At the r²SCAN level, cubic Y2WMoN6 (Fm-3m, #225) shows a cell volume V (40 atoms) of 486.8 Å³ and a volume per atom of 12.17 Å³. At the PET-OMAD-S (machine-learned potential) level, rhombohedral In2Ga5As7 (R3m, #160) shows a cell volume V (hexagonal axes) of 1020 Å³, a number of atoms in the cell of 42 and a volume per atom of 24.30 Å³. According to PW91, hexagonal Na2Hg2CSe (P-6m2, #187) (remark: doubtful: it relaxed to a cell whose proportions differ from the given one's by over 8%) has a cell volume V of 145.1 Å³ and a number of formula units Z of 1. According to r²SCAN+rVV10, MgGe2Se5 (I4/mmm) has a cell volume V (Z = 2) of 343.8 Å³. At the r²SCAN level, LiNdTi2O6 (Pmc21) shows a cell volume V of 224.8 Å³ and a number of formula units Z of 2. According to PBEsol, tetragonal Li2BaGeO4 (I-42m, #121) has a cell volume V of 205.0 Å³ and a number of formula units Z of 2. According to SevenNet-l3i5 (machine-learned potential), KInSe2 (R-3m) has a cell volume V (hexagonal axes) of 338.1 Å³ and a number of atoms in the cell of 12. According to HSE06, tetragonal Au2CuSnTe4 (I-42m, #121) has a cell volume V (Z = 2) of 485.6 Å³ and a volume per atom of 30.35 Å³.